{"compound": "Ti(10-11)–1L α-In2Se3 (octahedral In down) interface", "method": "r2SCAN+rVV10", "remark": "the sheet didn't stay whole", "ideal work of separation (unrelaxed) [J/m^2]": 6.038, "monolayer–substrate separation [Å]": 1.179, "work function Φ of the contact [eV]": 3.996, "E_vac(with sheet) − E_vac(without sheet) [eV]": 0.320}
{"compound": "Sn(101)–1L WS2 interface", "method": "r2SCAN+rVV10", "ideal work of separation (unrelaxed) [J/m^2]": 0.370, "monolayer–substrate separation [Å]": 3.236, "work function Φ of the contact [eV]": 4.118, "E_vac(with sheet) − E_vac(without sheet) [eV]": 0.232}
{"compound": "Ir(111)–1L α-In2Se3 (tetrahedral In down) interface", "method": "r2SCAN+rVV10", "ideal work of separation (unrelaxed) [J/m^2]": 0.966, "monolayer–substrate separation [Å]": 2.393, "work function Φ of the contact [eV]": 5.636, "E_vac(with sheet) − E_vac(without sheet) [eV]": 0.328}
{"compound": "Pd(100)–1L GaTe interface", "method": "r2SCAN+rVV10", "ideal work of separation (unrelaxed) [J/m^2]": 1.615, "monolayer–substrate separation [Å]": 2.244, "work function Φ of the contact [eV]": 5.159, "E_vac(with sheet) − E_vac(without sheet) [eV]": -0.672}
{"compound": "monolayer MoSSe (Se side down) on Au(111)", "method": "r2SCAN+rVV10", "ideal work of separation (unrelaxed) [J/m^2]": 0.620, "monolayer–substrate separation [Å]": 2.98, "work function Φ of the contact [eV]": 5.34, "E_vac(with sheet) − E_vac(without sheet) [eV]": -0.0362}
{"compound": "Ir(110)–1L PtSe2 interface", "method": "r2SCAN+rVV10", "remark": "the sheet didn't stay whole", "ideal work of separation (unrelaxed) [J/m^2]": 2.04, "monolayer–substrate separation [Å]": 2.19, "work function Φ of the contact [eV]": 4.90}
{"compound": "Tl(10-10)–1L GaTe interface", "method": "r2SCAN+rVV10", "ideal work of separation (unrelaxed) [J/m^2]": 0.348, "monolayer–substrate separation [Å]": 3.028, "work function Φ of the contact [eV]": 3.675, "E_vac(with sheet) − E_vac(without sheet) [eV]": 0.258}
{"compound": "Sc(0001)–1L α-In2Se3 (octahedral In down) interface", "method": "r2SCAN+rVV10", "remark": "the sheet didn't stay whole", "ideal work of separation (unrelaxed) [J/m^2]": 7.19, "monolayer–substrate separation [Å]": 1.29, "work function Φ of the contact [eV]": 3.56, "E_vac(with sheet) − E_vac(without sheet) [eV]": 0.620}
{"compound": "Al(111)–1L WSe2 interface", "method": "r2SCAN+rVV10", "ideal work of separation (unrelaxed) [J/m^2]": 0.363, "monolayer–substrate separation [Å]": 3.42, "work function Φ of the contact [eV]": 4.13, "E_vac(with sheet) − E_vac(without sheet) [eV]": 0.0216}
{"compound": "Cu(111)–1L WSi2N4 interface", "method": "r2SCAN+rVV10", "ideal work of separation (unrelaxed) [J/m^2]": 0.429, "monolayer–substrate separation [Å]": 3.20, "work function Φ of the contact [eV]": 4.953, "E_vac(with sheet) − E_vac(without sheet) [eV]": -0.842}
{"compound": "Y(0001)–1L ZrSe2 interface", "method": "r2SCAN+rVV10", "ideal work of separation (unrelaxed) [J/m^2]": 2.289, "monolayer–substrate separation [Å]": 2.221, "work function Φ of the contact [eV]": 3.363, "E_vac(with sheet) − E_vac(without sheet) [eV]": 1.644}
{"compound": "VSe2–1L h-BN interface", "method": "r2SCAN+rVV10", "ideal work of separation (unrelaxed) [J/m^2]": 0.283, "monolayer–substrate separation [Å]": 3.47, "work function Φ of the contact [eV]": 5.226, "E_vac(with sheet) − E_vac(without sheet) [eV]": -0.179}